Calculated properties

Within r2SCAN, with independent particles, TiCo<sub>4</sub>Ga<sub>3</sub> intermetallic (R-3m, No. 166) is found to have an extinction coefficient k of the film at 365 nm of 2.74 and a n (film, λ = 365 nm) of 2.92.